- YCo2Ga3 (space group P6/mmm): r2SCAN meta-GGA energy above the ground-state hull 81 meV/atom, cohesive energy (E_coh) 4.06 eV/atom, density of states at the Fermi level 0.45 per eV per atom, γ_bare 6.30 mJ/(mol K²), calculated density 7.42 g/cm3
- TaCuGa (space group Amm2): r2SCAN meta-GGA energy above the ground-state hull 39 meV/atom, cohesive energy (E_coh) 5.11 eV/atom, density of states at the Fermi level 0.34 per eV per atom, γ_bare 2.37 mJ/(mol K²), calculated density 12.23 g/cm3, formation energy with SOC -0.217 eV/atom
- PdPtAuZn (space group P4mm): r2SCAN meta-GGA energy above the ground-state hull 25 meV/atom, cohesive energy (E_coh) 4.02 eV/atom, density of states at the Fermi level 0.30 per eV per atom, γ_bare 2.88 mJ/(mol K²), calculated density 15.46 g/cm3, formation energy with SOC -0.341 eV/atom
- CaAg4Zn (space group Pmma): r2SCAN meta-GGA energy above the ground-state hull 68 meV/atom, cohesive energy (E_coh) 2.63 eV/atom, density of states at the Fermi level 0.38 per eV per atom, γ_bare 5.28 mJ/(mol K²), calculated density 7.57 g/cm3
- SrMg9Au2 (space group I4_1/amd): r2SCAN meta-GGA energy above the ground-state hull 16 meV/atom, cohesive energy (E_coh) 2.31 eV/atom, density of states at the Fermi level 0.46 per eV per atom, γ_bare 13.0 mJ/(mol K²), calculated density 4.26 g/cm3, formation energy with SOC -0.316 eV/atom
- Ti2TaZn (space group P4/mmm): r2SCAN meta-GGA energy above the ground-state hull 66 meV/atom, cohesive energy (E_coh) 4.77 eV/atom, density of states at the Fermi level 0.64 per eV per atom, γ_bare 6.00 mJ/(mol K²), calculated density 8.75 g/cm3, formation energy with SOC -0.071 eV/atom
- Ca4NiGa3 (space group Pmm2): r2SCAN meta-GGA energy above the ground-state hull 49 meV/atom, cohesive energy (E_coh) 3.11 eV/atom, density of states at the Fermi level 0.57 per eV per atom, γ_bare 10.64 mJ/(mol K²), calculated density 3.53 g/cm3
- ZrCoRhAl (space group F-43m): r2SCAN meta-GGA energy above the ground-state hull 0.0 meV/atom, cohesive energy (E_coh) 5.64 eV/atom, density of states at the Fermi level 0.31 per eV per atom, γ_bare 2.92 mJ/(mol K²), calculated density 7.78 g/cm3
- ScMn2Ga5 (space group I4/mmm): r2SCAN meta-GGA energy above the ground-state hull 6 meV/atom, cohesive energy (E_coh) 3.45 eV/atom, density of states at the Fermi level 0.30 per eV per atom, γ_bare 5.60 mJ/(mol K²), calculated density 6.73 g/cm3
- Zr3Rh2 (space group P4/mmm): r2SCAN meta-GGA energy above the ground-state hull 47 meV/atom, cohesive energy (E_coh) 6.25 eV/atom, density of states at the Fermi level 0.76 per eV per atom, γ_bare 8.95 mJ/(mol K²), calculated density 8.52 g/cm3
- Li6CuF12 (space group R-3): r2SCAN meta-GGA energy above the ground-state hull 112 meV/atom, cohesive energy (E_coh) 3.52 eV/atom, density of states at the Fermi level 0.59 per eV per atom, γ_bare 26.4 mJ/(mol K²), calculated density 2.93 g/cm3
- Mg3Pd3Zn2 (space group Immm): r2SCAN meta-GGA energy above the ground-state hull 22 meV/atom, cohesive energy (E_coh) 3.11 eV/atom, density of states at the Fermi level 0.24 per eV per atom, γ_bare 4.56 mJ/(mol K²), calculated density 7.07 g/cm3
- La2Au6Al3 (space group R-3c): r2SCAN meta-GGA energy above the ground-state hull 0.0 meV/atom, cohesive energy (E_coh) 4.35 eV/atom, density of states at the Fermi level 0.50 per eV per atom, γ_bare 13.0 mJ/(mol K²), calculated density 11.49 g/cm3, formation energy with SOC -0.817 eV/atom
- La4SiTe3 (space group I4/mmm): r²SCAN+rVV10 energy above the ground-state hull 27 meV/atom, cohesive energy (E_coh) 5.28 eV/atom, density of states at the Fermi level 0.44 per eV per atom, γ_bare 8.40 mJ/(mol K²), calculated density 6.08 g/cm3, formation energy with SOC -1.621 eV/atom
- La2ZnGe2 (space group C2/m): r2SCAN meta-GGA energy above the ground-state hull 31 meV/atom, cohesive energy (E_coh) 4.25 eV/atom, density of states at the Fermi level 0.44 per eV per atom, γ_bare 5.20 mJ/(mol K²), calculated density 6.52 g/cm3
- La3Pt7Si4 (space group C2/m): r2SCAN meta-GGA energy above the ground-state hull 126 meV/atom, cohesive energy (E_coh) 6.09 eV/atom, density of states at the Fermi level 0.32 per eV per atom, γ_bare 10.6 mJ/(mol K²), calculated density 12.15 g/cm3, formation energy with SOC -1.045 eV/atom